Calculated properties

Crystal & Symmetry & Functional & Absorption of a small sphere in water (400 to 700 nm) [μm²/μm³] & Absorption of a small sphere in water (700 to 1350 nm) [μm²/μm³] \\
\hline
lanthanum iridium gallium silicide La$_2$Ir$_4$GaSi$_3$ & P$\bar{4}$m2, No. 115 & r2SCAN meta-GGA & 16 & 5.5 \\
ordered Hf$_{0.5}$Zr$_{0.5}$AsTe & Imm2, No. 44 & r2SCAN meta-GGA & 10 & 5.2 \\
palladium aluminum antimonide Pd$_8$AlSb$_2$ & C2/m, No. 12 & r2SCAN meta-GGA & 21 & 5.7 \\
Sr2InAs2 & Cmc21 & r²SCAN+rVV10 & 8.7 & 4.2 \\
Hf$_8$C$_4$N & R$\bar{3}$m, No. 166 & r2SCAN meta-GGA & 18 & 7.0 \\
Nb-Au-Al compound Nb$_2$Au$_2$Al & Cmmm, No. 65 & r2SCAN meta-GGA & 13 & 5.2 \\
ε-Ti2N & P42/mnm & r2SCAN meta-GGA & 15 & 6.4 \\
Pt$_5$GeAs & P4/mmm, No. 123 & r2SCAN meta-GGA & 9.7 & 2.6 \\